At the DFT (r2SCAN) level, Ag1 Ga2 Mg3 Y3 (P$\bar{6}$2m) shows a colour CIELAB (L*) of 82, a colour CIELAB (a*) of -7, a colour CIELAB (b*) of 4 and a colour CIELAB (C*) of 8.
According to DFT (r2SCAN), Ag4 Mg1 Sr2 Zn3 (P$\bar{4}$m2) has a colour CIELAB (L*) of 92, a colour CIELAB (a*) of 0.00, a colour CIELAB (b*) of 2 and a colour CIELAB (C*) of 2.
According to DFT (r2SCAN), C2 Mn5 (C2/c) has a colour CIELAB (L*) of 77, a colour CIELAB (a*) of 0.00, a colour CIELAB (b*) of 4 and a colour CIELAB (C*) of 4.
According to DFT (r2SCAN), Ir3 Nb2 Ru3 (Pmmm) has a colour CIELAB (L*) of 82, a colour CIELAB (a*) of 0.00, a colour CIELAB (b*) of -6 and a colour CIELAB (C*) of 6.
At the DFT (r2SCAN) level, Ni1 Si1 Zr1 (P2$_1$/m) shows a colour CIELAB (L*) of 76, a colour CIELAB (a*) of 1, a colour CIELAB (b*) of 2 and a colour CIELAB (C*) of 2.
According to DFT (r2SCAN), Ca1 Cu1 La1 Pt1 (Amm2) has a colour CIELAB (L*) of 73, a colour CIELAB (a*) of 4, a colour CIELAB (b*) of 2 and a colour CIELAB (C*) of 4.
According to DFT (r2SCAN), Ca2 Ga1 Ge3 Pt4 (P$\bar{4}$m2) has a colour CIELAB (L*) of 83, a colour CIELAB (a*) of -1, a colour CIELAB (b*) of 12 and a colour CIELAB (C*) of 12.
According to DFT (r2SCAN), Au4 In1 Sn12 (Im$\bar{3}$) has a colour CIELAB (L*) of 87, a colour CIELAB (a*) of 0.00, a colour CIELAB (b*) of -2 and a colour CIELAB (C*) of 2.
According to DFT (r2SCAN), SrScPd2Al (I-4m2) has a colour CIELAB (L*) of 76, a colour CIELAB (a*) of 1, a colour CIELAB (b*) of 8 and a colour CIELAB (C*) of 9.
At the DFT (r2SCAN) level, Ga1 Ir2 Sc4 (R$\bar{3}$m) shows a colour CIELAB (L*) of 72, a colour CIELAB (a*) of 0.00, a colour CIELAB (b*) of 6 and a colour CIELAB (C*) of 6.
At the r²SCAN+U level, Ce1 O6 U2 (Immm) shows a colour CIELAB (L*) of 45, a colour CIELAB (a*) of 1, a colour CIELAB (b*) of -3 and a colour CIELAB (C*) of 3.
According to DFT (r2SCAN), Hf6Cu7Zn16 (Fm-3m) has a colour CIELAB (L*) of 80, a colour CIELAB (a*) of 1, a colour CIELAB (b*) of 0.00 and a colour CIELAB (C*) of 1.
At the r²SCAN+rVV10 level, tin(II) sulfide (SnS) (P6$_3$mc) shows a colour CIELAB (L*) of 67, a colour CIELAB (a*) of -2, a colour CIELAB (b*) of 0.00 and a colour CIELAB (C*) of 2.
According to DFT (r2SCAN), Mg1 Ti1 Zr2 (P4/mmm) has a colour CIELAB (L*) of 83, a colour CIELAB (a*) of 0.00, a colour CIELAB (b*) of 0.00 and a colour CIELAB (C*) of 0.00.
According to r²SCAN+rVV10, Sb1 Se1 (C2/m) has a colour CIELAB (L*) of 71, a colour CIELAB (a*) of 0.00, a colour CIELAB (b*) of -3 and a colour CIELAB (C*) of 3.
According to DFT (r2SCAN), Cu1 Ge2 Zr2 (C2/m) has a colour CIELAB (L*) of 76, a colour CIELAB (a*) of 0.00, a colour CIELAB (b*) of 3 and a colour CIELAB (C*) of 3.